Computed values

| formula | space group | method | CIE L* | a* coordinate in CIELAB color space | CIELAB yellow-blue coordinate b* | C*ab |
|---|---|---|---|---|---|---|
| Sn₃AsP₂ | I4/mmm | r2SCAN | 87 | -3 | -1 | 3 |
| CuPdNiSb | F-43m | r2SCAN | 70 | -4 | -8 | 9 |